{"compound": "chalcopyrite CuInS₂", "space_group": "I4̄2d", "measured": "band gap = 1.57 eV", "method": "hybrid DFT (HSE06)", "computed VBM–CBM gap [eV]": 1.2}
{"compound": "ZnSnₓSi₁₋ₓAs₂ (x = 0.5)", "space_group": "I4̄2d", "system": "statistically disordered mixed crystal", "method": "hybrid DFT (HSE06)", "computed VBM–CBM gap [eV]": 1.3}
{"compound": "Ba₃Er₂P₄S₁₆", "space_group": "Pbcn", "system": "on the r2SCAN structure", "method": "DD-RSH-CAM", "remark": "4f levels left out", "computed VBM–CBM gap [eV]": 4.1}
{"compound": "SrLaFe₂O₆", "space_group": "Fm3̄m", "method": "hybrid DFT (HSE06)", "computed VBM–CBM gap [eV]": 0.0}
{"compound": "CaScBi", "space_group": "P4/nmm", "method": "r2SCAN+rVV10", "computed VBM–CBM gap [eV]": 0.0}